First-principles data

DFT (r2SCAN) gives Al4Ni13Y6 [Im-3m, no. 229] a volume of 15.5 Å³ per atom.